Calculated properties

formula; symmetry; system; method; remark; result
Ta2Pt2GeSi; Pmc21; -; r2SCAN meta-GGA; -; DOS within ~0.4 eV of EF 0.481 states/eV per atom
Mg2Sc3Pd3; P63/mcm; zirconium-for-scandium substitution, 1 in every 12 substituted; r²SCAN+SOC; -; DOS within ~0.4 eV of EF 0.706 states/eV per atom
HfZrCo2Cd; C2; -; rev-vdW-DF2; -; DOS within ~0.4 eV of EF 0.923 states/eV per atom
α-ThSi2-type CaSi2; -; -; HSEsol; -; DOS within ~0.4 eV of EF 0.235 states/eV per atom
Pd9Al2Cd; P-3m1; -; r²SCAN+rVV10; -; DOS within ~0.4 eV of EF 0.760 states/eV per atom
Nb2Pd; P4/nmm; tantalum-for-niobium substitution (next to 13 Nb and 1 Pd), 1 in every 16 substituted; mBEEF; -; DOS within ~0.4 eV of EF 0.804 states/eV per atom
Ti9Cd3CN2; P-3m1; -; HSE06 hybrid DFT; -; DOS within ~0.4 eV of EF 0.512 states/eV per atom
Ta5Se8; C2/m; tellurium-for-selenium substitution (site 1 of 3), 1 in every 16 substituted; TASK; -; DOS within ~0.4 eV of EF 0.435 states/eV per atom
ZrAgZn2; Fm-3m; aluminum-for-zinc substitution, 1 in every 16 substituted; TM; -; DOS within ~0.4 eV of EF 0.433 states/eV per atom
TaWS2Se2; P3m1; Mo substituting for W, 1 in 4; rev-vdW-DF2; -; DOS within ~0.4 eV of EF 0.373 states/eV per atom
Sc2ZrPd3; Immm; -; WC; -; DOS within ~0.4 eV of EF 0.639 states/eV per atom
Ca2CoC2N2; Ibam; gallium-for-cobalt substitution, 1 in every 4 substituted; mBEEF; -; DOS within ~0.4 eV of EF 0.218 states/eV per atom
Mn14CrCo; P4/mmm; -; DFT (PBEsol); -; DOS within ~0.4 eV of EF 1.436 states/eV per atom
Ba2Mg4Sn3Sb; P-4m2; -; HSE12; doubtful; DOS within ~0.4 eV of EF 0.180 states/eV per atom
MnFeW2P4; P-3m1; 1 + 1 superlattice; TASK; -; "DOS within ~0.4 eV of EF 0.408 states/eV per atom; spin polarisation near the Fermi level -39.75 %; maximum spin magnetic moment on a single atom 2.799 μ_B"
RuCo2NiSi8; P4/mmm; -; rSCAN; doubtful; DOS within ~0.4 eV of EF 0.318 states/eV per atom
CaPt7Bi2P2; I4/mmm; neutral vacancy on the phosphorus sublattice, 24-atom host supercell; HSE06 hybrid DFT; -; DOS within ~0.4 eV of EF 0.326 states/eV per atom
Sc2Ge3Te6; Cm; arsenic-for-tellurium substitution (site 3 of 6), 1 in every 18 substituted; DFT-LDA; -; DOS within ~0.4 eV of EF 0.190 states/eV per atom
Cu2CoGeO5; C2/m; -; DFT (PBEsol); -; "DOS within ~0.4 eV of EF 0.579 states/eV per atom; spin polarisation near the Fermi level -35.41 %; maximum spin magnetic moment on a single atom 2.468 μ_B"
TaV2Nb2Si10; I4/mmm; at 7.5 GPa; DFT-LDA; -; DOS within ~0.4 eV of EF 0.372 states/eV per atom
ScPdCuNi3; R3m; -; r2SCAN meta-GGA; -; "DOS within ~0.4 eV of EF 1.105 states/eV per atom; formation energy referenced to the F-43m phases of ScPdNi4 and ScPdCu4 3.533 meV/atom"
Y4PbPTe2; Imma; -; DFT-LDA; -; DOS within ~0.4 eV of EF 0.304 states/eV per atom
Al3Si2N3O4; I-4m2; -; r²SCAN+D3(BJ)-ATM; -; DOS within ~0.4 eV of EF 0.128 states/eV per atom
BaSr2InO; P4/mmm; -; HSE06 hybrid DFT; -; DOS within ~0.4 eV of EF 0.573 states/eV per atom
Mn2CoGe; F-43m; aluminum-for-germanium substitution, 1 in every 8 substituted; BEEF-vdW; -; "DOS within ~0.4 eV of EF 1.183 states/eV per atom; spin polarisation near the Fermi level -35.69 %; net magnetic moment of the simulation cell (spin only) 56.8 μ_B; maximum spin magnetic moment on a single atom 3.086 μ_B"
BaMoWO6; P312; -; DFT (PBEsol); -; "DOS within ~0.4 eV of EF 0.386 states/eV per atom; spin polarisation near the Fermi level 78.51 %; maximum spin magnetic moment on a single atom 1.402 μ_B"
CuNi3; Fmmm; -; MS0; -; "DOS within ~0.4 eV of EF 0.745 states/eV per atom; spin polarisation near the Fermi level -58.59 %; maximum spin magnetic moment on a single atom 0.780 μ_B"
Ba2SrRu3O9; R-3m; pressurized to 6 GPa; rVV10; -; DOS within ~0.4 eV of EF 0.599 states/eV per atom
WF5; C2/m; -; rev-vdW-DF2; -; DOS within ~0.4 eV of EF 0.870 states/eV per atom
Ta2AlC MAX phase; P63/mmc; Si substituting for C, 1 in 8; DFT (PBEsol); -; DOS within ~0.4 eV of EF 0.342 states/eV per atom
TaPt5; P2/m; -; DFT-LDA; -; DOS within ~0.4 eV of EF 0.723 states/eV per atom
Ag2ZnIn; I4/mmm; gold-for-silver substitution, 1 in every 16 substituted; DFT (PBEsol); -; DOS within ~0.4 eV of EF 0.283 states/eV per atom